First-principles data

When holes in SbSiTe3 in R-3 is calculated with HSE06 + SOC, the Seebeck coefficient (1e+18 cm⁻³ doping, 300 K) is 453 μV/K, the Seebeck coefficient (1e+19 cm⁻³ doping, 300 K) is 264 μV/K, the Seebeck coefficient (1e+20 cm⁻³ doping, 300 K) is 113 μV/K and the Seebeck coefficient (1e+21 cm⁻³ doping, 300 K) is 30 μV/K.
We ran r2SCAN+rVV10 on P2NHF4 in #14 and found that its effective mass mn* for electrons 7° away from the c axis is 1.5 m_0, its electron effective mass along b is 2.6 m_0 and its CB effective mass me* at 7° from the a* direction is 3.7 m_0.
We ran r2SCAN+U on K4Np3MoO12 in C2/m and found that its net spin moment is 0.25 Bohr magnetons per atom.
When Sc6AlN7 in #139 is calculated with DFT (r2SCAN), the V/N is 11.1 A^3/atom.